Calculated properties

With r2SCAN+rVV10+SOC, we obtain for orthorhombic Zn6SSe2Te3 in Aem2 (remark: doubtful: it includes the strain energy of another functional's geometry) a ΔE_f of -0.66 eV atom⁻¹.
Calculations on monoclinic TlYP2Se6 in P21 with HSE yield a computed band gap of 2.08 eV.